Computed values

r²SCAN predicts that orthorhombic LiCaSb (Pnma, No. 62) has a unit-cell volume of 294.7 Å³ and a number of atoms in the cell of 12.

r²SCAN gives tetragonal TlSnTe2 (I-42m, No. 121) a unit-cell volume (Z = 4) of 559.2 Å³.

GGA-PBE gives Sc4AlInN6 (C2/m) a unit cell volume (Z = 2) of 270.3 Å³.

HSEsol gives hexagonal LiSrAs (P-6m2, No. 187) a unit cell volume of 70.32 Å³ and a number of atoms in the cell of 3.

r²SCAN predicts that monoclinic Pt2WO5 (Pm, No. 6) has a conventional cell volume (Z = 10) of 1114 Å³ and a volume per atom of 13.93 Å³.

r²SCAN+rVV10 predicts that monoclinic ZnGa2Te4 (Pc, No. 7) has a cell volume V of 422.4 Å³ and a number of formula units Z of 2.

r²SCAN+rVV10 gives monoclinic Tl2Cu2USe4 (C2/m, No. 12) a volume of the unit cell (Z = 2) of 442.8 Å³ and a volume per atom of 24.60 Å³.

r²SCAN+rVV10 predicts that CuNpCl5 (C2/c) has a cell volume V (28 atoms) of 787.1 Å³.